First-principles data

LAK run on rutile GeO2 (space group P42/mnm) finished: energy relative to the Pa-3 structure = -252.6 meV/atom
PBEsol run on ScAlF6 (space group Fm-3m) finished: mean electronic relative permittivity = 2.100, long-wavelength refractive index (mean over directions) = 1.449, birefringence (extraordinary less ordinary index) = 0.000